Computed values

Q: What does r²SCAN+rVV10 give for orthorhombic thallium silver telluride (TlAgTe) [Pnma, no. 62]?
A: The degree of elongation of the equilibrium particle shape is 1.02, the degree of flatness of the equilibrium particle shape is 1.102, the dominant facet family's share of the equilibrium crystal shape (ECS) area is 21 %, the average surface energy of the equilibrium crystal shape is 0.43 J m⁻², the E_f of a 5 nm nanoparticle is -0.150 eV/atom and the sphericity of the Wulff shape is 0.97.

Task: estimate the r²SCAN+rVV10 result for trigonal yttrium fluoride (YF3) [P-3c1, no. 165].
Answer: degree of elongation of the equilibrium particle shape 1, degree of flatness of the equilibrium particle shape 1.05, dominant facet family's share of the equilibrium crystal shape (ECS) area 41 %, average surface energy of the equilibrium crystal shape 0.889 J m⁻², E_f of a 5 nm nanoparticle -4.439 eV/atom and sphericity of the Wulff shape 0.92